First-principles data

orthorhombic ZnSr2As2 [Ibam], temperature: 600, bands: hse06, carriers: holes, doping: 19 by perturbation theory (r²SCAN) => ε∞ used in AMSET 8.7
KBaBiUO7 [Imma], temperature: 900, bands: hse06, carriers: electrons, doping: 19 by perturbation theory (r²SCAN) => ε∞ used in AMSET 4.4
Bi4CdSe7 [P-3m1] by perturbation theory (r²SCAN) => ε∞ used in AMSET 14.4
tetragonal Cu2SrGeS4 [I-42m] by perturbation theory (r²SCAN) => ε∞ used in AMSET 7.0
tetragonal CdBeSi2As4 [I-4], temperature: 600, bands: hse06, carriers: holes, doping: 19 by perturbation theory (r²SCAN) => ε∞ used in AMSET 10.7
orthorhombic GaCdSbTe [Pmn21], temperature: 300, bands: hse06, carriers: electrons, doping: 19 by perturbation theory (r²SCAN) => ε∞ used in AMSET 10.9
orthorhombic In18O19 [Imm2], temperature: 900, bands: hse06, carriers: electrons, doping: 19 by perturbation theory (r²SCAN) => ε∞ used in AMSET 5.1
triclinic BiAs2S4 [P1] by perturbation theory (r²SCAN) => ε∞ used in AMSET 9.5